DFT results

| formula | symmetry | method | result |
|---|---|---|---|
| SrY$_{12}$Ni$_{6}$ | Im$\bar{3}$ | r2SCAN | unit cell volume 996.4 Å³; number of formula units Z 2 |
| LiDyO$_{2}$ | Pnma | r2SCAN | cell volume V 197.9 Å³; number of formula units Z 4 |